Crystal; Space group; Case; Theory; Result
NaLiHgSiSe4; #82; -; DFT (PBEsol); enthalpy of formation -0.66 eV per atom
Na2CuIrF7; #74; -; DFT (r2SCAN); calculated energy band gap 0.50 eV
Bi12HfO20; P1; -; hybrid DFT (HSE06); calculated E_g^dir 3.52 eV
Ca2YZn6; #191; -; DFT (r2SCAN); "average Bader charge of Ca 1.37 e; average Bader charge of Y 1.64 e; average Bader charge of Zn -0.73 e"
CsKCuBr4; #11; -; hybrid DFT (HSE06); calculated E_g^dir 1.58 eV
Ba4LaIr3O12; #12; -; hybrid DFT (HSE06); calculated energy band gap 1.32 eV
Ba3PaV2O9; Cm; -; r2SCAN+U; "effective density of states at the valence band edge at room temperature 1.6e+20 per cm³; VB1–VB2 splitting in the spin channel of the VBM 0.02 eV; energy spacing ΔE between the α- and β-spin valence-band tops 1.69 eV"
tetrarooseveltite (BiAsO4); -; chlorine interstitial defect (Cl_i); r2SCAN, against HSE06's band edges; "defect donor level below the conduction band edge 2.57 eV; acceptor charge transition level referenced to the VBM 1.81 eV; deepest defect level measured from the nearest band edge 1.81 eV"
SrCo2Ga2; #70; -; DFT (PBEsol); B_0 82 GPa
V2Rh9Pt; #123; -; DFT (r2SCAN); "average Bader charge of V 1.30 e; average Bader charge of Rh -0.25 e; average Bader charge of Pt -0.35 e"
Co3IrSe8; C2/m; -; r2SCAN+rVV10; "plasma frequency 3.50 eV; Fermi velocity v_F (rms) 3.64 ×10⁵ m/s; figure of merit ρ_0λ 16.1 ×10⁻¹⁶ Ω m²; min. plasma freq. 2.71 eV; largest principal value of ω_p 3.93 eV; ρ_0λ along the best axis 12.7 ×10⁻¹⁶ Ω m²"
HfFe2Pd8; C2/m; -; r2SCAN + spin-orbit coupling; "anisotropy constant K 0.38 MJ/m³; magnetocrystalline energy 0.20 meV per magnetic atom; μ₀H_K 1.8 T; magnetic hardness parameter κ 1.30; theoretical maximum energy product 57 kJ/m³; spin magnetization 0.53 T"